{"compound": "ReFeP", "space_group": "Pnma, no. 62", "method": "r2SCAN", "incompressibility [GPa]": 313}
{"compound": "YPt2B", "space_group": "P6222, no. 180", "method": "r2SCAN", "electrical resistivity at 300 K [μΩ-cm]": 68.0}
{"compound": "a-(ZnO)0.503(GeO2)0.299(In2O3)0.102(Al2O3)0.096", "method": "r²SCAN+rVV10", "remark": "a learned potential made the glass", "average Born effective charge of Al [e]": 2.77, "average Born effective charge of Ge [e]": 3.38, "average Born effective charge of In [e]": 3.21, "average Born effective charge of O [e]": -1.93, "average Born effective charge of Zn [e]": 2.14}
{"compound": "Mg6RhBi2", "space_group": "Immm", "method": "r²SCAN+rVV10", "V_zz(Rh) [×10²¹ V/m²]": -9.30, "(V_xx − V_yy)/V_zz at the Rh site": 0.53, "V_zz(Bi) [×10²¹ V/m²]": 22.8, "(V_xx − V_yy)/V_zz at the Bi site": 0.84, "size of the Bi NMR quadrupolar coupling C_Q [MHz]": 233, "highest Bi NQR frequency [MHz]": 36.5}
{"compound": "Ba3ScP3", "space_group": "P21/c, no. 14", "method": "r²SCAN+rVV10", "per-atom electron population of the occupied Ba(5p) states": 6.0, "centroid of the occupied Ba 5p PDOS (E_VBM = 0) [eV]": -12.81, "per-atom electron population of the occupied Sc(3d) states": 1.8, "per-atom electron population of the occupied P(3p) states": 4.7, "centroid of the occupied P 3p PDOS (E_VBM = 0) [eV]": -0.90}
{"compound": "Ti7Re(CO3)16", "space_group": "P-1, no. 2", "system": "(1 -1 0) slab", "method": "r2SCAN", "E_surf [J/m2]": 0.72}
{"compound": "CaRhSn2", "space_group": "Cmcm, no. 63", "method": "r2SCAN", "ε_2 at 0.5 eV excluding the intraband (Drude) term": 53, "ε_2 at 0.75 eV excluding the intraband (Drude) term": 26, "ε_2 at 1 eV excluding the intraband (Drude) term": 22, "ε_2 at 1.25 eV excluding the intraband (Drude) term": 21, "ε_2 at 1.5 eV excluding the intraband (Drude) term": 16, "ε_2 at 2 eV excluding the intraband (Drude) term": 13}
{"compound": "Sr3P2", "space_group": "I-42d, no. 122", "method": "r²SCAN+rVV10 shifted to the HSE06 gap", "ordinary-ray index of refraction at a wavelength of 589 nm": 2.97, "c-axis refractive index at 589 nm": 2.87}
{"compound": "Ba2Ca3O5", "space_group": "R-3m", "method": "r2SCAN", "computed smallest direct gap [eV]": 3.64}
{"compound": "ZnAl2Se3", "space_group": "P3m1, no. 156", "method": "HSE06+D3", "ΔH_f [eV/atom]": -0.75}
{"compound": "WO2(SeO3)", "space_group": "Cc, no. 9", "method": "r2SCAN", "remark": "signs depend on the cell's orientation", "r33 (ionic) [pm/V]": -31.7, "r53 (ionic) [pm/V]": 29.5, "r11 (ionic) [pm/V]": 15.5, "r13 (ionic) [pm/V]": -17.5, "r23 (ionic) [pm/V]": -15.3, "r31 (ionic) [pm/V]": 13.2}
{"compound": "CuSiON", "space_group": "Pmc21, no. 26", "method": "HSE06", "net magnetization [μB per atom]": 0.00}
{"compound": "RhIr2Ga3", "space_group": "P4/mmm, no. 123", "method": "r2SCAN", "Rh-4d N(E_F) per eV per Rh atom": 0.56, "Ir-5d N(E_F) per eV per Ir atom": 0.25, "Ga-4s N(E_F) per eV per Ga atom": 0.060, "Ga-4p N(E_F) per eV per Ga atom": 0.097}
{"compound": "AlTaO4", "space_group": "I41md", "system": "Al on Ta's site", "method": "r²SCAN with HSE06 band edges", "remark": "further charges may be stable", "zero-phonon line (ZPL) for electron capture at q = -1 [eV]": 2.56, "structural relaxation energy after a defect of charge -1 captures an electron [eV]": 1.29, "average phonon energy ⟨ħω⟩ for electron trapping at a defect of charge -1 [meV]": 66, "lower-bound Huang-Rhys factor for capture of an electron by the defect with charge -1": 19.6, "classical electron capture barrier for charge state -1 [eV]": 0.31, "emission peak energy for radiative electron capture in charge state -1 [eV]": 1.27}
{"compound": "ZrSe2Br2", "space_group": "C2/m, no. 12", "system": "(001) in-plane biaxial strain of -2.4%", "method": "rVV10", "remark": "without LO-TO splitting", "highest phonon wavenumber at q = 0 (without LO–TO splitting) [cm-1]": 299}
{"compound": "TiMnPd6", "space_group": "P4/mmm", "method": "r2SCAN", "a-axis length [Å]": 3.897, "length of lattice vector c [Å]": 7.835}
{"compound": "UFe2Si2", "space_group": "I4/mmm, no. 139", "system": "(001) in-plane biaxial strain of +0.75%", "method": "PBEsol", "net magnetization [μB per atom]": 0.07}
{"compound": "Hf5Bi4", "space_group": "I4/m", "method": "r²SCAN+rVV10", "N(E_F) with SOC [per eV per atom]": 0.83}
{"compound": "NaNbO3/YScO3 on GdScO3(001)", "method": "a dielectric-dependent hybrid + spin-orbit coupling", "remark": "this method failed a lab check: barrier for electrons", "CBO (YScO3 relative to NaNbO3) [eV]": 3.387}
{"compound": "Ta2VW", "space_group": "Fm-3m, no. 225", "method": "r2SCAN", "ε_2 at 0.5 eV excluding the intraband (Drude) term": 66, "ε_2 at 0.75 eV excluding the intraband (Drude) term": 45, "ε_2 at 1 eV excluding the intraband (Drude) term": 64, "ε_2 at 1.25 eV excluding the intraband (Drude) term": 41, "ε_2 at 1.5 eV excluding the intraband (Drude) term": 23, "ε_2 at 2 eV excluding the intraband (Drude) term": 17}
{"compound": "SrSnTeO6", "space_group": "P312, no. 149", "system": "hydrogen at an interstitial site", "method": "HSE06", "remark": "further charges may be stable", "transition level ε(+/-) measured from the VBM [eV]": 3.79, "transition level ε(+/-) measured down from the CBM [eV]": 0.80}
{"compound": "InS", "space_group": "Pnnm, no. 58", "system": "mercury atom occupying an indium lattice site, 1 out of 16", "method": "HSE06", "computed largest spacing between adjacent energy levels near the Fermi level [eV]": 1.677, "computed E_LUMO − E_HOMO [eV]": 0.000, "lab value": "undoped InS (orthorhombic, Pnnm): band gap 1.9 eV"}
{"compound": "Ga2SeS2", "space_group": "Cc, no. 9", "system": "300 K", "method": "r2SCAN", "third-order force as a percentage of the second-order force for classical thermal displacements": 18, "percentage contribution of four-phonon processes to the scattering of heat-carrying phonons": 12, "coherences' conductivity κ_C as a percentage of total lattice thermal conductivity": 1}
{"compound": "Fe3NiPd12", "space_group": "P4/mmm, no. 123", "method": "r2SCAN", "ΔH_f [eV/atom]": -0.11}
{"compound": "Sr6Sb2ON", "space_group": "Fm-3m, no. 225", "method": "r²SCAN+rVV10", "unscreened intraband plasma energy [eV]": 2.68, "first (lowest) plasmon energy [eV]": 8.90, "solar absorptance of an opaque sample [%]": 73, "VLT (10 nm film) [%]": 81, "mean interband ε″ (800–2500 nm)": 4.9}
{"compound": "Tl3InSe2", "space_group": "C2/m", "method": "r²SCAN+rVV10", "density of states at the Fermi energy [per eV per atom]": 0.14}
{"compound": "BaAlSi5O2N7", "space_group": "P1, no. 1", "method": "r2SCAN", "remark": "signs depend on the cell's orientation", "piezoelectric strain tensor component d31 [pC/N]": -0.4, "piezoelectric strain tensor component d32 [pC/N]": 0.9, "piezoelectric strain tensor component d33 [pC/N]": -1.3, "piezoelectric strain tensor component d34 [pC/N]": 1.0, "piezoelectric strain tensor component d35 [pC/N]": 0.6, "piezoelectric strain tensor component d36 [pC/N]": -3.3}
{"compound": "Ni2Si3", "space_group": "P63/mmc, no. 194", "method": "rMS-RPBEl", "ΔH_f [eV/atom]": -0.37}
{"compound": "BaBi2O4", "space_group": "C2/m, no. 12", "method": "HSEsol", "computed bandgap energy [eV]": 3.79}
{"compound": "a-ZrO2–SiO2–HfO2 (69 mol% ZrO2, 25 mol% SiO2, 6 mol% HfO2)", "method": "r²SCAN+rVV10", "remark": "a learned potential made the glass", "Cahill-Watson-Pohl minimum thermal conductivity at T = 300 K [W/(m K)]": 1.1, "Cahill-Pohl minimum thermal conductivity at high temperature [W/(m K)]": 1.2, "longitudinal acoustic (LA) sound velocity v_LA [km s⁻¹]": 5.79, "S-wave velocity [km s⁻¹]": 3.04}
{"compound": "WCrAl2", "space_group": "P4mm, no. 99", "method": "r2SCAN", "W-5d N(E_F) per eV per W atom": 0.44, "Cr-3d N(E_F) per eV per Cr atom": 0.78, "Al-3p N(E_F) per eV per Al atom": 0.12}
{"compound": "CaCu2O4", "space_group": "I41/amd, no. 141", "method": "r2SCAN", "ab-plane hole mass [m0]": 3.0, "effective hole mass along the crystallographic c axis [m0]": 3.7}